{"formula": "Ag₅InSn", "sg": "C2/c", "xc": "DFT (r2SCAN)", "cell volume [Å³]": 538.4, "number of atoms in the cell": 28}
{"formula": "Sr₂RhZn", "sg": "R3m", "xc": "DFT (r2SCAN)", "unit-cell volume (hexagonal axes) [Å³]": 390.4, "number of formula units Z": 3}
{"formula": "SnGeTe", "sg": "P4/nmm", "xc": "MACE-MPA-0 (machine-learned potential)", "unit cell volume [Å³]": 171.4, "number of atoms in the cell": 6}
{"formula": "Ac₆NpO₁₂", "sg": "R3̄", "xc": "r²SCAN+U", "unit cell volume (hexagonal axes, 57 atoms) [Å³]": 1040}
{"formula": "K₂CrO₄", "sg": "Pnma", "xc": "vdW-DF2", "unit cell volume (28 atoms) [Å³]": 488.9}
{"formula": "TiAl3Cu12", "sg": "Fmm2", "xc": "DFT (PBEsol)", "unit-cell volume (Z = 4) [Å³]": 769.2}
{"formula": "Hf₂GaN", "sg": "P6₃/mmc", "xc": "DFT (r2SCAN)", "unit cell volume [Å³]": 123.0, "number of formula units Z": 2, "volume per atom [Å³]": 15.37}
{"formula": "TaW₂N₃", "sg": "P6̄m2", "xc": "DFT (PBEsol)", "unit-cell volume (6 atoms) [Å³]": 61.46}
{"formula": "LiGeTaO₅", "sg": "Cc", "xc": "DFT (r2SCAN)", "conventional cell volume [Å³]": 401.3, "number of formula units Z": 4, "volume per atom [Å³]": 12.54}
{"formula": "Zn₄Si", "sg": "Cmmm", "xc": "DFT (PBEsol)", "volume of the unit cell [Å³]": 155.9, "number of atoms in the cell": 10, "volume per atom [Å³]": 15.59}
{"formula": "Ag₂Zn₂In₂TeSe₅", "sg": "P1", "xc": "HISS+SOC", "cell volume V [Å³]": 323.6, "number of formula units Z": 1}
{"formula": "Hg₂CdTe₃", "sg": "I4/mmm", "xc": "DFT (r2SCAN)", "unit cell volume (Z = 2) [Å³]": 339.7, "volume per atom [Å³]": 28.31}
{"formula": "TiSeS", "sg": "P3m1", "xc": "vdW-DF2", "unit cell volume (Z = 2) [Å³]": 142.3}
{"formula": "Mn4AuAl5", "sg": "P4/mmm", "xc": "DFT (PBEsol)", "volume of the unit cell [Å³]": 133.3, "number of atoms in the cell": 10, "volume per atom [Å³]": 13.33}
{"formula": "SrSiAs₂", "sg": "I4̄2d", "xc": "DFT (r2SCAN)", "unit cell volume (Z = 4) [Å³]": 407.7}
{"formula": "HgCd₃S₂Se₂", "sg": "R3m", "xc": "DFT (r2SCAN)", "volume of the unit cell (hexagonal axes) [Å³]": 653.8, "number of formula units Z": 3, "volume per atom [Å³]": 27.24}